First-principles data

| crystal | space group | theory | shifted charge neutrality level (CNL) relative to the CBM [eV] |
|---|---|---|---|
| Mg4HgAl2Te8 | I-4m2 | derived from HSE06 and from an estimate of the branch point (r²SCAN+rVV10) | -0.44 |